Within PET-OMATPES (a learned potential that was trained on r2SCAN), at its own relaxed structure and not DFT's, B1 cadmium oxide is found to have a cell volume V (Z = 4) of 105.2 Å³. Within MACE-MPA-0 (machine-learned potential), Hf5CAs4 (R-3m) is found to have a unit-cell volume (hexagonal axes, Z = 3) of 542.9 Å³.